cristobalite-type BPO4 | r²SCAN+rVV10 | static dielectric constant 4.8
Al5InSb6 in P31m, -1% biaxial strain in the (0001) plane | DFT (LDA) (remark: doubtful) | static dielectric constant 13.4
MgP2O6 in C2/c | r²SCAN+rVV10 | static dielectric constant 5.4
Pb2RuC6N6 in P-3, no. 147 | r²SCAN+rVV10 | static dielectric constant 11.1
KSr2NF2 in P-3m1 | r²SCAN+rVV10 | static dielectric constant 13.8
RbB5C in P4/nmm | DFT-r2SCAN | static dielectric constant 6.8
ferroelectric CsH2PO4, ε_biax = -2.4% in the (001) plane, all other strains zero | DFT-PBEsol | static dielectric constant 8.1; vs experimental value: unstrained CsH2PO4 (P21/m): static permittivity 6.15 (285 K, at 9.5 GHz)
BiLiS2 in R-3m, no. 166 | DFT-PBE | static dielectric constant 182.4